DFT results

Crystal & Symmetry & Case & Functional & Remark & Result & lab value \\
\hline
tetragonal Rb₂CaMn₄P₄ & I4/mmm & - & r2SCAN+rVV10 & - & maximum on-site magnetic moment 3.65 μ_B; volume magnetization μ0M 0.00 T; energy change from FM to the most stable non-FM ordering -412 meV per magnetic atom & - \\
tetragonal Sr₂Ag₂SeTeF₂ & P4mm & - & PET-MAD-S 1.6 (machine-learned potential) & - & lowest ω_opt(Γ) (< 0 if imaginary) 53.32 cm-1 & - \\
C14H8CuN6O2 & P-1 & - & HSE06 & - & calculated smallest direct gap 2.58 eV & - \\
KScO2 & R-3m & - & r2SCAN & - & r2SCAN band gap without spin-orbit coupling 4.18 eV & - \\
trigonal Cs₂KBi₂Br₉ & P3̄m1 & - & r2SCAN+rVV10 & - & energy separation ΔE to the next valence band 0.49 eV & - \\
triclinic C₁₅H₁₉ClO₃ & P1̄ & - & r2SCAN+rVV10 shifted to the HSE06 gap & - & threshold energy for direct absorption of 1 per micrometer 4.48 eV; calculated blueshift of the absorption onset from the bandgap 0.02 eV; threshold energy for direct absorption of 10 per micrometer 4.84 eV; α at 589 nm (direct transitions only) 0.00 per μm; ideal PCE at 0.5 μm absorber thickness (direct transitions only) 0.0 % & - \\
(100) tetragonal Pt₂AuGa₂ surface & P4/mbm & 11.1 Å film & PBEsol & - & workfunction 5.0 eV & - \\
tetragonal Cs₂HgGeSe₄ & I4̄2m & -3.6% uniaxial strain along [110] & r2SCAN+rVV10+SOC & - & elastic strain energy 2.454 meV per atom; σ_uniaxial (tensile > 0) -0.691 GPa & - \\
monoclinic CsAgNpBr₅ & C2/c & - & r2SCAN+U & - & calculated smallest direct gap 2.72 eV; calculated Eg^SOC 2.60 eV & - \\
C8H4F4N2O & P-1 & - & r2SCAN+rVV10 & - & EFG tensor eigenvalue Vzz for O 11.3 ×10²¹ V/m²; quadrupole asymmetry parameter for oxygen 0.94; O quadrupolar coupling magnitude 7.01 MHz; highest zero-field quadrupole resonance frequency of the O nuclei 1.87 MHz & - \\
amorphous Fe67B21Co12 & - & - & r2SCAN & a learned potential made the glass & specific mass 7.49 g/cm^3 & - \\
triclinic Ba₄La₃F₁₇ & P1 & - & r2SCAN & - & r2SCAN band gap without spin-orbit coupling 6.60 eV & - \\
orthorhombic NaAcPb₂SeS₃ & Immm & - & PBEsol & - & mean atomic volume 27 Å³/atom & - \\
monoclinic SF₆ & - & - & r2SCAN + SOC & - & spin splitting ΔEVB 0.00 meV; spin-splitting coefficient αVB 0.00 eV Å; spin splitting of the conduction band 0.00 meV; linear spin-splitting coefficient of the conduction band 0.00 eV Å & - \\
tetragonal Y₄HfP₅ & I4/mmm & - & r2SCAN & - & DOS at the Fermi level (SOC included) 0.18 per eV per atom; cohesive energy including spin-orbit coupling 5.68 eV atom⁻¹ & - \\
rhombohedral Li₃AmS₃ & R3̄ & - & r2SCAN & - & avg. Bader vol. (Li) 3.7 Å³; avg. Bader vol. (Am) 20.2 Å³; avg. Bader vol. (S) 36.0 Å³ & - \\
rucklidgeite (PbBi₂Te₄) & - & (0001) face & r2SCAN+rVV10 & - & surface ionization energy 5.7 eV & - \\
orthorhombic SrInGa & Imm2 & - & r2SCAN & - & calculated VBM–CBM gap 0.0 eV & - \\
CaZr(PO4)2 & C2/m & - & r2SCAN shifted to the HSE06 gap & - & threshold energy for direct absorption of 1 per micrometer 5.68 eV; calculated blueshift of the absorption onset from the bandgap 0.15 eV; threshold energy for direct absorption of 10 per micrometer 6.42 eV; α at 589 nm (direct transitions only) 0.00 per μm; ideal PCE at 0.5 μm absorber thickness (direct transitions only) 0.0 % & - \\
orthorhombic Y₄Pd₃Cu & Pmm2 & - & r2SCAN & - & Im ε_inter at ħω = 0.5 eV 46; Im ε_inter at ħω = 0.75 eV 44; Im ε_inter at ħω = 1 eV 32; Im ε_inter at ħω = 1.25 eV 25; Im ε_inter at ħω = 1.5 eV 17; Im ε_inter at ħω = 2 eV 14 & - \\
orthorhombic Mg₅In₂ & Ibam & - & r2SCAN & - & Im ε_inter at ħω = 0.5 eV 54; Im ε_inter at ħω = 0.75 eV 25; Im ε_inter at ħω = 1 eV 26; Im ε_inter at ħω = 1.25 eV 54; Im ε_inter at ħω = 1.5 eV 78; Im ε_inter at ħω = 2 eV 29 & - \\
orthorhombic In₃AsSe₃ & Pmn2₁ & free holes & HSE06 + SOC & - & Seebeck coefficient α for a doping density of 1e+18/cm³ at 300 K 549 uV/K; Seebeck coefficient α for a doping density of 1e+19/cm³ at 300 K 351 uV/K; Seebeck coefficient α for a doping density of 1e+20/cm³ at 300 K 160 uV/K; Seebeck coefficient α for a doping density of 1e+21/cm³ at 300 K 31 uV/K & - \\
SrRu2O6 & P-31m & (10-11) surface, 6.8 Å film & HSE06 & - & CBM depth below vacuum 4.6 eV & - \\
film of Ag(001) on TiO₂(101) (rutile type) & - & - & r2SCAN+rVV10 with HSE06 band edges & - & ΦBn 0.410 eV & Ag on TiO2: Schottky barrier for electrons 0.9 eV (film, approximate, after annealing at 250 C in air, I-V) \\